First-principles data

Q: What does MACE-MPA-0 (machine-learned potential) give for ZrTi4N5 [Immm, No. 71]?
A: The cell volume V is 203.4 Å³ and the number of formula units Z is 2.

Task: estimate the r²SCAN+rVV10 result for Bi2O2(SO4) [C2/c, No. 15].
Answer: cell volume V 464.8 Å³ and number of formula units Z 4

Task: estimate the DFT (PBEsol) result for FeRu [R-3m] (remark: not the ground state).
Answer: cell volume V (hexagonal axes, 6 atoms) 73.29 Å³ and volume per atom 12.22 Å³

Task: estimate the r2SCAN meta-GGA result for PbCrO4 (lead chromate) [I41/amd, No. 141].
Answer: cell volume V 374.9 Å³, number of atoms in the cell 24 and volume per atom 15.62 Å³

Q: What does r2SCAN meta-GGA give for Ti5Pd3 [P4/mmm, No. 123]?
A: The cell volume V (Z = 1) is 126.7 Å³ and the volume per atom is 15.83 Å³.

Q: What does r2SCAN meta-GGA give for CuInC4N4 [P-43m, No. 215]?
A: The cell volume V (Z = 1) is 220.5 Å³.

Q: What does HSE06 hybrid DFT give for Ca2CdTeO6 [R3, No. 146]?
A: The cell volume V (hexagonal axes, Z = 3) is 397.0 Å³.

Q: What does r²SCAN+rVV10 give for IrSF [R3m]?
A: The cell volume V (hexagonal axes, 9 atoms) is 141.7 Å³.

Q: What does GFN1-xTB (tight binding) give for SnTiVN4 [Cmc21, No. 36] (remark: doubtful: it relaxed to a cell whose proportions differ from the given one's by over 8%)?
A: The cell volume V is 227.4 Å³ and the number of formula units Z is 4.

Task: estimate the revTPSS result for CuAu-I-type Ga2SbAs.
Answer: cell volume V 103.0 Å³ and number of atoms in the cell 4

Q: What does PET-OMat-S (machine-learned potential) give for Zn5SeTe4 [Imm2, No. 44]?
A: The cell volume V is 566.3 Å³ and the number of formula units Z is 2.

Task: estimate the PET-OMat-S (machine-learned potential) result for CoB (cobalt monoboride) [Pnma, No. 62].
Answer: cell volume V 62.14 Å³ and number of formula units Z 4

Q: What does r2SCAN meta-GGA give for YAgSi [P-62m, No. 189]?
A: The cell volume V is 179.9 Å³ and the number of formula units Z is 3.

Q: What does EAM (force field) give for W5Al6 [Cmmm, No. 65]?
A: The cell volume V is 382.9 Å³, the number of formula units Z is 2 and the volume per atom is 17.41 Å³.

Q: What does r2SCAN meta-GGA give for Pt3Zn2 [P-3m1, No. 164]?
A: The cell volume V (Z = 1) is 77.50 Å³.

Task: estimate the DFT (PBEsol) result for Y4O [Pm-3m, No. 221].
Answer: cell volume V (5 atoms) 116.3 Å³

Q: What does r²SCAN+D3(BJ) give for C10H14MgN4O8 [P-1, No. 2]?
A: The cell volume V (37 atoms) is 337.5 Å³ and the volume per atom is 9.122 Å³.

Q: What does DFT-LDA give for YCl3 (yttrium chloride) [Pmmn, No. 59]?
A: The cell volume V (8 atoms) is 199.1 Å³.

Q: What does r2SCAN meta-GGA give for Sr2CoH6 [Fm-3m, No. 225]?
A: The cell volume V is 405.0 Å³ and the number of formula units Z is 4.

Q: What does PET-OMat-S (machine-learned potential) give for PbCdSn2Se4 [Imma]?
A: The cell volume V is 878.6 Å³ and the number of formula units Z is 4.

Task: estimate the r2SCAN meta-GGA result for ZrCu2As2 [P-3m1, No. 164].
Answer: cell volume V 85.60 Å³ and number of atoms in the cell 5

Q: What does DFT (PBEsol) give for Ca2Rh2Zn [Immm, No. 71]?
A: The cell volume V (Z = 2) is 196.1 Å³.

Task: estimate the r²SCANh result for Sr7Ag7CuHg(AsO4)8 [P1, No. 1].
Answer: cell volume V 829.4 Å³, number of atoms in the cell 56 and volume per atom 14.81 Å³

Task: estimate the r2SCAN meta-GGA result for anhydrous carnotite (KUVO6).
Answer: cell volume V 573.1 Å³ and number of atoms in the cell 36

Task: estimate the r²SCAN+D3(BJ) result for SiO2 (silica) [Ima2, No. 46].
Answer: cell volume V 421.4 Å³ and number of formula units Z 8

Task: estimate the DFT (PBEsol) result for Y3PtAg2 [P4/mmm, No. 123].
Answer: cell volume V 132.8 Å³, number of atoms in the cell 6 and volume per atom 22.13 Å³

Q: What does SevenNet-l3i5 (machine-learned potential) give for BiSbTe3 [C2] (remark: doubtful: it relaxed to a cell whose proportions differ from the given one's by over 8%)?
A: The cell volume V (20 atoms) is 741.0 Å³ and the volume per atom is 37.05 Å³.

Task: estimate the r2SCAN meta-GGA result for PuNi3-type GdFe3 [R-3m, No. 166].
Answer: cell volume V (hexagonal axes) 574.6 Å³, number of atoms in the cell 36 and volume per atom 15.96 Å³

Q: What does PET-OMAD-S (machine-learned potential) give for BaSr2Zn3O6 [C2]?
A: The cell volume V is 372.7 Å³, the number of atoms in the cell is 24 and the volume per atom is 15.53 Å³.

Task: estimate the r2SCAN meta-GGA result for InAl2P3 [Cc, No. 9].
Answer: cell volume V (24 atoms) 530.4 Å³

Task: estimate the r²SCAN+rVV10 result for Cs2SnAs2S6 [P-3m1, No. 164].
Answer: cell volume V 310.1 Å³, number of formula units Z 1 and volume per atom 28.19 Å³

Q: What does r2SCAN meta-GGA give for MgCd(SeO3)2 [P21/c, No. 14]?
A: The cell volume V is 249.0 Å³ and the number of formula units Z is 2.